palladium ditelluride (Pa-3); PW91; volume of the conventional unit cell: 303.2 Å³; number of formula units Z: 4
Ti2MnGa (P4/mmm); r²SCAN; volume of the conventional unit cell: 56.84 Å³; number of atoms in the cell: 4
Nb5Pt6Sn6 (C222); GGA-PBE; volume of the conventional unit cell (34 atoms): 743.6 Å³
antifluorite sodium oxide; r²SCAN; volume of the conventional unit cell (Z = 4): 164.8 Å³; volume per atom: 13.73 Å³
BaRu3Ni2 (P6/mmm); r²SCAN; volume of the conventional unit cell (Z = 1): 99.72 Å³
LaSn2Sb (P4/mmm); r²SCAN+rVV10; volume of the conventional unit cell: 110.1 Å³; number of atoms in the cell: 4; volume per atom: 27.52 Å³
ordered HfS0.5Se0.5Te (C2/m); GGA-PBE; volume of the conventional unit cell: 676.3 Å³; number of atoms in the cell: 24
ordered Ag2AuTa0.5Nb0.5Se2S2 (Pmm2); PET-MAD-S 1.6 (machine-learned potential); volume of the conventional unit cell: 450.7 Å³; number of atoms in the cell: 16
Ta2MoAs6 (C222); PET-OMAD-S (machine-learned potential) (remark: doubtful: it relaxed to a cell whose proportions differ from the given one's by over 8%); volume of the conventional unit cell (18 atoms): 291.3 Å³
nickel (Fm-3m); r²SCAN; volume of the conventional unit cell: 42.00 Å³; number of atoms in the cell: 4
rock-salt strontium sulfide; rSCAN; volume of the conventional unit cell: 220.1 Å³; number of atoms in the cell: 8
ReB2 (P63/mmc); r²SCAN; volume of the conventional unit cell: 109.1 Å³; number of atoms in the cell: 12
GaAlTe2Se (Cm); MACE-MPA-0 (machine-learned potential); volume of the conventional unit cell: 302.6 Å³; number of atoms in the cell: 10
YPd3Cu2 (P6/mmm); r²SCAN; volume of the conventional unit cell: 99.24 Å³; number of formula units Z: 1
Ta3Nb3Si2 (R32); MACE-MPA-0 (machine-learned potential); volume of the conventional unit cell (hexagonal axes): 396.2 Å³; number of formula units Z: 3
Y3O (R-3c); r²SCAN+SOC; volume of the conventional unit cell (hexagonal axes, Z = 6): 559.8 Å³; volume per atom: 23.33 Å³
SrZnAg (P-6m2); LDA; volume of the conventional unit cell: 70.85 Å³; number of formula units Z: 1
Al2W2O7 (C2/m); r²SCAN; volume of the conventional unit cell: 243.3 Å³; number of atoms in the cell: 22
CoSb3 (Im-3); GGA-PBE; volume of the conventional unit cell (Z = 8): 757.8 Å³; volume per atom: 23.68 Å³
Rh5Zn (P4/mmm); HSE; volume of the conventional unit cell: 81.11 Å³; number of formula units Z: 1
Mo3CoNi2Si3 (P3m1); r²SCAN; volume of the conventional unit cell (Z = 1): 127.4 Å³
CuPt-ordered In0.5Ga0.5Sb (R3m); PET-MAD-S 1.6+D3(BJ) (machine-learned potential); volume of the conventional unit cell (hexagonal axes): 377.5 Å³; number of atoms in the cell: 12; volume per atom: 31.46 Å³
LuIr2 (Fd-3m); r²SCANh; volume of the conventional unit cell: 413.5 Å³; number of formula units Z: 8
CuGa7 (Fm-3m); r²SCAN; volume of the conventional unit cell: 530.6 Å³; number of formula units Z: 4
LaNiGa2 (Cmmm); r²SCAN; volume of the conventional unit cell: 315.8 Å³; number of formula units Z: 4
NaLiTa2O6 (R3); GGA-PBE; volume of the conventional unit cell (hexagonal axes): 347.2 Å³; number of atoms in the cell: 30
CuAuClI (Pmm2); PBE+D3(BJ); volume of the conventional unit cell: 103.9 Å³; number of atoms in the cell: 4; volume per atom: 25.98 Å³
SrAgBi (I4_1md); SCAN+rVV10; volume of the conventional unit cell: 364.9 Å³; number of atoms in the cell: 12
NaAg3I4 (P-43m); GFN1-xTB (tight binding); volume of the conventional unit cell (Z = 1): 295.4 Å³
NbPd (P4/nmm); rev-vdW-DF2; volume of the conventional unit cell: 66.33 Å³; number of formula units Z: 2
elpasolite Cs2KBiCl6; r²SCAN+rVV10; volume of the conventional unit cell (Z = 4): 1407 Å³; volume per atom: 35.18 Å³
Li3CuO3 (P4_2/mnm); GGA-PBE; volume of the conventional unit cell (Z = 4): 277.8 Å³; volume per atom: 9.921 Å³